DFT results

[r²SCAN+rVV10] monoclinic C6H4BF3O2 (trifluorophenylboronic acid) (P21/c): minimum H–O interatomic distance = 0.97 Å, minimum C–H interatomic distance = 1.08 Å, minimum C–F interatomic distance = 1.34 Å, minimum B–O interatomic distance = 1.36 Å, distance between nearest carbon atoms = 1.38 Å
[r2SCAN meta-GGA] Y3Ni6Ge2 (Im-3m): minimum Ni–Ge interatomic distance = 2.44 Å, minimum Y–Ni interatomic distance = 2.79 Å
[r²SCAN+rVV10] rhombohedral Ca2LaZn2Si2 (R-3m): minimum Zn–Si interatomic distance = 2.40 Å, minimum Ca–Zn interatomic distance = 3.16 Å, minimum La–Si interatomic distance = 3.24 Å
[r2SCAN meta-GGA] rhombohedral Y6TeO12 (R-3): minimum Te–O interatomic distance = 1.95 Å, minimum Y–O interatomic distance = 2.19 Å